Computed values

[DFT-PBEsol] MnCo6 in C2/m (remark: doubtful): average of the 12 shortest interatomic distances from the Co site = 2.441 angstrom